Simulation summary

Crystal  Symmetry  Theory  Remark  Magnetic moment [μB/formula unit]
Pb2TiRuO6  Pmm2  PBEsol+U  another spin order may be lower  0.81
YbPt2Sb  P63/mmc  DFT (PBE)  -  0.00